Calculated properties

r2SCAN+U gives hexagonal SrNiO3 (P63/mmc) a computed dE_g/d ln V of -0.18 eV, a band gap pressure coefficient of 1.7 meV per GPa and a computed direct-gap volume deformation potential aV of 0.15 eV.